Calculated properties

Q: What does r2SCAN+U give for Ba2NdMoO6 (space group C2/m)?
A: The bulk modulus is 135 GPa.

Q: What does r²SCAN give for Ba4N12Te (space group R-3)?
A: The unscreened plasma energy of free electrons is 1.19 eV, the least unscreened plasma energy over polarisations is 1.06 eV, the lowest plasmon is 1.31 eV, the width of clear window above plasmon is 0.00 eV, the sunlight absorbed by an opaque piece is 68 % and the daylight through a 10 nm film is 68 %.